{"compound": "BeZn2S2Te", "space_group": "P3m1", "method": "r²SCAN", "heat of formation [eV atom⁻¹]": -0.76}